DFT results

At the r2SCAN+D4 level, LiGe2Cl3 in #164 (remark: or more) shows a maximum directional electron effective mass of 50 mₑ and a mh* along the heaviest direction of 50 mₑ. At the a calculation of effective masses (r2SCAN on HSE06's structure, without spin-orbit coupling) level, Y2MoO6 in #142 (remark: or more) shows a maximum directional electron effective mass of 50 mₑ and a mh* along the heaviest direction of 50 mₑ. At the r2SCAN+U level, Na2MnI2Br2 in Cmmm (remark: or more) shows a maximum directional electron effective mass of 50 mₑ and a mh* along the heaviest direction of 50 mₑ. At the r2SCAN+D4 level, Mo2BTeSe4 in P3m1 (remark: or more) shows a maximum directional electron effective mass of 50 mₑ and a mh* along the heaviest direction of 50 mₑ.